First-principles data

Calculations on InGaAs2 (P3m1) with PBEsol0 yield a theoretical energy gap of 1.09 eV. When Ga0.5In0.5As (alloy, F-43m) is measured, the band gap is 0.72 eV (polycrystal, 300 K, direct, n = 5e16 to 2.5e18 cm-3, photoconductivity).